formula, symmetry, functional, result
orthorhombic YCoSi2, "Cmcm, #63", DFT (r2SCAN), phonon entropy Sph(50 K) 6.4 J/(mol K); phonon entropy Sph(100 K) 27.6 J/(mol K); phonon entropy Sph(200 K) 71.6 J/(mol K); phonon entropy Sph(298 K) 104.8 J/(mol K); phonon entropy Sph(600 K) 170.4 J/(mol K); phonon entropy Sph(1000 K) 220.4 J/(mol K)
monoclinic Li4(O2)9, "P21/c, #14", DFT (r2SCAN), phonon entropy Sph(50 K) 132 J/(mol K); phonon entropy Sph(100 K) 299 J/(mol K); phonon entropy Sph(200 K) 546 J/(mol K); phonon entropy Sph(298 K) 713 J/(mol K); phonon entropy Sph(600 K) 1041 J/(mol K); phonon entropy Sph(1000 K) 1302 J/(mol K)
orthorhombic Sc2Ni2Sn, "Immm, #71", DFT (r2SCAN), hull distance 34 meV atom⁻¹; cohesive energy Ec 4.70 eV/atom; DOS at the Fermi level 0.62 per eV per atom; bare Sommerfeld coefficient 7.25 mJ/(mol K²); volumetric mass density 6.33 g/cm³; formation enthalpy with spin-orbit coupling -0.574 eV/atom
hexagonal Co3Pt, "P-6m2, #187", PBEsol+DMFT, linear specific heat coefficient γ 82.40 mJ/(mol K²)